Within LDA, rhombohedral BaTiO<sub>3</sub> is found to have a volume of the conventional unit cell (hexagonal axes) of 186.7 Å³, a number of atoms in the cell of 15 and a volume per atom of 12.45 Å³.
WReS<sub>2</sub>Te<sub>2</sub> (P-6m2, hexagonal) was studied in LDA, where its volume of the conventional unit cell equals 119.1 Å³ and its number of formula units Z equals 1.
Bi<sub>3</sub>InS<sub>6</sub> (R3m, rhombohedral) was studied in r2SCAN, where its volume of the conventional unit cell (hexagonal axes) equals 789.6 Å³ and its number of atoms in the cell equals 30.
SnGe<sub>12</sub>Pb<sub>3</sub> (Pm, monoclinic) was studied in LDA, where its volume of the conventional unit cell (16 atoms) equals 402.5 Å³.
Within PBEsol, tetragonal SrC2 (I4/mmm) is found to have a volume of the conventional unit cell (6 atoms) of 111.1 Å³.
W<sub>3</sub>Ir<sub>2</sub>B<sub>13</sub> (P-6m2, hexagonal) was studied in r2SCAN, where its volume of the conventional unit cell equals 160.2 Å³, its number of atoms in the cell equals 18 and its volume per atom equals 8.900 Å³.
Within r2SCAN+SOC, Y<sub>3</sub>Sb<sub>2</sub>S (P-3m1, trigonal) is found to have a volume of the conventional unit cell (6 atoms) of 161.0 Å³ and a volume per atom of 26.83 Å³.
LaIrSi<sub>3</sub> (I4mm, tetragonal) was studied in r2SCAN, where its volume of the conventional unit cell equals 181.4 Å³ and its number of formula units Z equals 2.
Ti<sub>3</sub>Fe<sub>4</sub> (I4/mmm, tetragonal) was studied in MACE-MPA-0 (machine-learned potential), where its volume of the conventional unit cell (Z = 2) equals 190.6 Å³.
Within PBE+D3, AgI (F-43m, cubic) is found to have a volume of the conventional unit cell (Z = 4) of 275.0 Å³.
CoAg (R-3m) was studied in PBE, where its volume of the conventional unit cell (hexagonal axes) equals 87.56 Å³ and its number of atoms in the cell equals 6.
Ca3MgTi4O12 (Pm) was studied in rigid-ion Morse (force field), where its volume of the conventional unit cell equals 220.0 Å³, its number of atoms in the cell equals 20 and its volume per atom equals 11.00 Å³.
Within r2SCAN+rVV10, Hg3In2S6 (R3) is found to have a volume of the conventional unit cell (hexagonal axes) of 848.1 Å³ and a number of formula units Z of 3.
Er3Co2Ge4 (C2/m) was studied in r2SCAN, where its volume of the conventional unit cell (Z = 2) equals 327.6 Å³ and its volume per atom equals 18.20 Å³.
Within r2SCAN+rVV10, CoNiF<sub>2</sub>Br<sub>2</sub> (Pm, monoclinic) is found to have a volume of the conventional unit cell (6 atoms) of 109.9 Å³.
Within r2SCAN, La<sub>11</sub>In<sub>8</sub>Ga<sub>12</sub>ZrO<sub>48</sub> (F222, orthorhombic) is found to have a volume of the conventional unit cell of 4314 Å³ and a number of formula units Z of 4.
Cu3Si2GeP6 (C2) was studied in SevenNet-l3i5 (machine-learned potential), where its volume of the conventional unit cell (Z = 2) equals 440.5 Å³.
Within r2SCAN, Pd2HfF8 (C2/m) is found to have a volume of the conventional unit cell of 307.6 Å³ and a number of atoms in the cell of 22.
Within r2SCAN, InGaTeO<sub>6</sub> (P321, trigonal) is found to have a volume of the conventional unit cell of 302.9 Å³ and a number of formula units Z of 3.
Within EAM (force field), Ni<sub>2</sub>PtPd (I4/mmm, tetragonal) is found to have a volume of the conventional unit cell of 102.1 Å³ and a number of atoms in the cell of 8.
Within HSE06+D3, BaZnF4 (Cmc21) is found to have a volume of the conventional unit cell of 353.5 Å³, a number of formula units Z of 4 and a volume per atom of 14.73 Å³.
Co<sub>2</sub>PtCu<sub>2</sub> (Immm, orthorhombic) was studied in r2SCAN, where its volume of the conventional unit cell (10 atoms) equals 121.4 Å³.
Within r2SCAN, ZrRh7 (Fm-3m) is found to have a volume of the conventional unit cell (Z = 4) of 461.1 Å³ and a volume per atom of 14.41 Å³.
CaPtO3 (P63mc) was studied in r2SCAN+rVV10, where its volume of the conventional unit cell (Z = 2) equals 137.7 Å³ and its volume per atom equals 13.77 Å³.
Within r2SCAN, Hf<sub>6</sub>ON (R-3, rhombohedral) is found to have a volume of the conventional unit cell (hexagonal axes, Z = 3) of 414.0 Å³.
Zr<sub>3</sub>NbTi<sub>4</sub>Ge<sub>4</sub> (Amm2, orthorhombic) was studied in r2SCAN, where its volume of the conventional unit cell equals 422.9 Å³ and its number of formula units Z equals 2.
Within PBEsol, FeCuMn<sub>4</sub>O<sub>8</sub> (F-43m, cubic) (remark: not the ground state) is found to have a volume of the conventional unit cell (Z = 4) of 539.1 Å³ and a volume per atom of 9.627 Å³.
MnCdZnO<sub>3</sub> (P-3m1, trigonal) was studied in HSE06 (remark: not the ground state), where its volume of the conventional unit cell equals 134.6 Å³, its number of formula units Z equals 2 and its volume per atom equals 11.22 Å³.
Within r2SCAN, CoNbO<sub>3</sub> (R-3, rhombohedral) (remark: not the ground state) is found to have a volume of the conventional unit cell (hexagonal axes, Z = 6) of 330.0 Å³.
ZnMg<sub>3</sub>S<sub>3</sub>Se (R3m, rhombohedral) was studied in PBEsol, where its volume of the conventional unit cell (hexagonal axes) equals 540.2 Å³ and its number of atoms in the cell equals 24.
Within r2SCAN+rVV10, Fe<sub>3</sub>SnS<sub>2</sub> (P6<sub>3</sub>/mmc, hexagonal) is found to have a volume of the conventional unit cell (12 atoms) of 214.4 Å³.
Within PBEsol, Cd<sub>5</sub>ZnS<sub>6</sub> (R3, rhombohedral) is found to have a volume of the conventional unit cell (hexagonal axes) of 855.8 Å³, a number of formula units Z of 3 and a volume per atom of 23.77 Å³.